Computed values

Ag₃SBr (Cmcm, no. 63) was studied in r2SCAN, where its theoretical volume deformation potential of the minimum direct band gap equals -1.86 eV and its modulus of hydrostatic compression equals 49.6 GPa.
MnSb₂Te₄ (C2/m, no. 12) was studied in r2SCAN+rVV10, where its theoretical volume deformation potential of the minimum direct band gap equals 2.03 eV, its volume dependence of the magnetic moment, ∂ln m/∂ln V equals 0.06 and its modulus of hydrostatic compression equals 26.5 GPa.
MgCuAs (P4/nmm, no. 129) was studied in r2SCAN, where its theoretical volume deformation potential of the minimum direct band gap equals -5.00 eV and its modulus of hydrostatic compression equals 86.0 GPa.
Ba₂LaAlTe₅ (Cmc2₁, no. 36) was studied in r2SCAN+rVV10, where its theoretical volume deformation potential of the minimum direct band gap equals 1.65 eV and its modulus of hydrostatic compression equals 30.5 GPa.